First-principles data

Calculations on zinc-blende ZnS (+1% biaxial (111) strain at constant perpendicular cell length) with MS-PBEl yield a theoretical band-gap energy of 2.4 eV. When unstrained ZnS (sphalerite, F-43m) is measured, the band gap is 3.54 eV (298 K).
Calculations on Ca2 N1 P1 Sr1 in #123 with HSEsol yield a theoretical band-gap energy of 1.1 eV.
With GW (G0W0 from r2SCAN), we obtain for scheelite-type bismuth arsenate a theoretical band-gap energy of 4.9 eV.
Calculations on the Mg-Pt-Pd-Au compound MgPtPdAu in #47 with DFT-HSE06 yield a theoretical band-gap energy of 0.0 eV.